| crystal | space group | case | method | remark | result |
|---|---|---|---|---|---|
| tetragonal BiPdIrO6 | P42nm, tetragonal | - | r²SCAN | - | free-carrier plasma frequency 2.00 eV; root-mean-square Fermi velocity 2.68 ×10⁵ m/s; resistivity–mean free path product (ρλ) 38.7 ×10⁻¹⁶ Ω m²; minimum unscreened plasma frequency 0.86 eV; ħω_p (max) 2.38 eV; product of bulk resistivity and mean free path (ρ_0λ) along the optimal axis 28.1 ×10⁻¹⁶ Ω m² |
| LaY4Se5 | R-3m | - | r²SCAN | - | average volume per atom 24.8 Å³ per atom |
| orthorhombic LiPa2Br11 | Ibam, orthorhombic | - | r2SCAN+rVV10 | - | E_hull 80 meV per atom; E_coh 3.78 eV per atom; mass per unit volume 4.07 g/cm³; formation energy per atom including spin-orbit coupling -1.528 eV per atom |
| monoclinic GaAlSn | P21/m, monoclinic | - | r²SCAN | - | average volume per atom 21.1 Å³ per atom |
| trigonal YBiTeO6 | P-31c, trigonal | - | r2SCAN shifted to the HSE06 gap + SOC | - | static refractive index n(0) 2.13; ε_∞ 4.56; real part of the complex refractive index at 589 nm 2.22; long-wavelength birefringence 0.069; birefringence (λ = 589 nm) 0.066; Abbe number 16 |
| MgPtSn | P-62m | - | r²SCAN | - | electronic density of states near the Fermi level (within about 0.2 eV) 0.307 states/eV per atom |
| hexagonal LaAuSi | P63/mmc, hexagonal | - | r²SCAN | - | theoretical E_g 0.00 eV |
| tetragonal YbNi2P2 | I4/mmm, tetragonal | - | r²SCAN | - | interband imaginary permittivity ε″ at 0.5 eV 38; interband imaginary permittivity ε″ at 0.75 eV 39; interband imaginary permittivity ε″ at 1 eV 25; interband imaginary permittivity ε″ at 1.25 eV 17; interband imaginary permittivity ε″ at 1.5 eV 14; interband imaginary permittivity ε″ at 2 eV 14 |
| AlVO3 | R-3 | temperature: 300 | Boltzmann equation in the hybrid HSE06 | without scattering by spins | orientationally averaged κ_ph at T = 300 K from the BTE with HSE06 force constants 21.60 W m-1 K-1; lowest principal lattice thermal conductivity (LTC) at 300 K from an HSE06 phonon BTE calculation 20.70 W m-1 K-1; HSE06 Boltzmann-transport lattice thermal conductivity anisotropy (highest/lowest direction) at 300 K 1.11 |
| tetragonal Cs2GeCl5F | I4mm, tetragonal | - | r2SCAN+rVV10 | - | E_hull 17 meV per atom; E_coh 3.40 eV per atom; mass per unit volume 3.50 g/cm³ |
| monoclinic SrCrThN4 | P21/m, monoclinic | - | r²SCAN | - | electric field gradient (EFG) V_zz at strontium nuclei 4.52 ×10²¹ V/m²; η of the EFG at Sr 0.77; Sr NQCC (absolute value) 33.3 MHz; highest ν_NQR(Sr) 5.28 MHz; electric field gradient (EFG) V_zz at chromium nuclei -4.93 ×10²¹ V/m²; η of the EFG at Cr 0.10 |
| hexagonal Zr6AlSn2 | P-62m, hexagonal | - | r²SCAN | - | free-carrier plasma frequency 2.61 eV; root-mean-square Fermi velocity 2.89 ×10⁵ m/s; resistivity–mean free path product (ρλ) 22.2 ×10⁻¹⁶ Ω m²; minimum unscreened plasma frequency 1.71 eV; ħω_p (max) 3.81 eV; product of bulk resistivity and mean free path (ρ_0λ) along the optimal axis 10.7 ×10⁻¹⁶ Ω m² |
| trigonal SrCa3Cu4 | P3m1, trigonal | - | GGA-PBEsol | - | electronic density of states near the Fermi level (within about 0.2 eV) 0.543 states/eV per atom |
| tetragonal MnCoGa2 | I4/mmm, tetragonal | - | r²SCAN | - | unscreened free-electron (Drude) plasma energy 3.13 eV; lowest of the three principal unscreened plasma energies 2.18 eV; ħω of the lowest plasmon 16.00 eV; solar absorptance at zero transmittance 43 %; visible light transmittance of a 10 nm film 18 %; spectral width of the hyperbolic regime 0.02 eV |
| cubic MgZnCo4S8 | F-43m, cubic | - | r²SCAN | - | piezoelectric stress coefficient e_33 maximized over crystal orientation 0.20 C m⁻²; longitudinal d_max 1.5 pC/N; maximum shear piezoelectric coefficient d 2.6 pC/N; absolute value of the hydrostatic piezoelectric modulus d_h 0.0 pC/N; maximum longitudinal g coefficient 13.5 mV m/N; max. thickness-mode k² 0.2 % |
| AgZnAlF6 | P-31c | Zn on Ag's site | r2SCAN with HSE06 band edges | - | number of unpaired electrons (q = +1) 0.00; number of unpaired electrons (q = 0) 1; number of unpaired electrons (q = -1) 0.00 |